DFT results

We ran PBE on HfTiGe2Si2 [F222] and found that its volume of the unit cell is 388.3 Å³ and its number of formula units Z is 4. We ran LDA on HgCdSTe [R3m] and found that its volume of the unit cell (hexagonal axes) is 347.3 Å³ and its number of atoms in the cell is 12. When Ti2WC2Si [P63mc] is calculated with PBE, the volume of the unit cell is 143.7 Å³ and the number of formula units Z is 2. When NaBiZnO4 [Pc] is calculated with r2SCAN, the volume of the unit cell (Z = 2) is 199.9 Å³. We ran r2SCAN on HfZrSe4 [I-4m2] and found that its volume of the unit cell is 320.8 Å³ and its number of formula units Z is 2. We ran EAM (force field) on Ag2Al3 [R-3m] (remark: doubtful: it relaxed to a cell whose proportions differ from the given one's by over 8%) and found that its volume of the unit cell (hexagonal axes, Z = 3) is 249.7 Å³. We ran MACE-MPA-0+D3(BJ) (machine-learned potential) on MgTiO3 [C2/m] and found that its volume of the unit cell (Z = 4) is 211.7 Å³. When cubic perovskite PbTiO3 is calculated with CHGNet 0.3.0 (machine-learned potential), the volume of the unit cell is 62.82 Å³, the number of atoms in the cell is 5 and the volume per atom is 12.56 Å³. We ran r2SCAN on TiWAl4 [Amm2] and found that its volume of the unit cell (Z = 2) is 183.1 Å³. When CaMgLa2 [Pmm2] is calculated with HSEsol (remark: doubtful: it relaxed to a cell whose proportions differ from the given one's by over 8%), the volume of the unit cell is 134.9 Å³ and the number of formula units Z is 1. We ran r2SCAN on La7GaNb24O72 [Cm] and found that its volume of the unit cell is 2916 Å³, its number of formula units Z is 2 and its volume per atom is 14.02 Å³. When Mg3Cd5Se16 [R-3] is calculated with r2SCAN+rVV10, the volume of the unit cell (hexagonal axes) is 1698 Å³ and the number of atoms in the cell is 72. When Sc2In2Ta2N3 [P-3m1] is calculated with r2SCAN, the volume of the unit cell is 128.2 Å³ and the number of atoms in the cell is 9. When hexagonal CdTe is calculated with PET-MAD-S 1.6+D3(BJ) (machine-learned potential), the volume of the unit cell (Z = 2) is 138.2 Å³. When NaHg2GaPo4 [I-42m] is calculated with r2SCAN+rVV10, the volume of the unit cell is 597.4 Å³ and the number of formula units Z is 2. When CdHg4Se2Te3 [C2/m] is calculated with SevenNet-0 (machine-learned potential), the volume of the unit cell is 552.7 Å³ and the number of formula units Z is 2. We ran HSE06 on FrCsTiCl6 [F-43m] and found that its volume of the unit cell (Z = 4) is 1189 Å³. When Cd2HgS2Te [Cm] is calculated with PET-OMat-S (machine-learned potential), the volume of the unit cell is 354.4 Å³, the number of atoms in the cell is 12 and the volume per atom is 29.53 Å³. We ran r2SCAN on WOsB2 [P-6m2] and found that its volume of the unit cell (4 atoms) is 43.16 Å³ and its volume per atom is 10.79 Å³. We ran PET-OMAD-S (machine-learned potential) on AgCuIn2Se4 [I-4] and found that its volume of the unit cell (Z = 2) is 410.4 Å³. When C15 NbCo2 [Fd-3m] is calculated with HSE06, the volume of the unit cell (Z = 8) is 294.5 Å³ and the volume per atom is 12.27 Å³. We ran r2SCAN on cubic perovskite SrCoO3 [Pm-3m] and found that its volume of the unit cell is 55.00 Å³, its number of atoms in the cell is 5 and its volume per atom is 11.00 Å³. We ran LDA on Al4O4I3Br [Cm] and found that its volume of the unit cell is 443.4 Å³, its number of atoms in the cell is 24 and its volume per atom is 18.47 Å³. We ran r2SCAN on Ru7IrNi2 [P3m1] and found that its volume of the unit cell (Z = 1) is 130.8 Å³.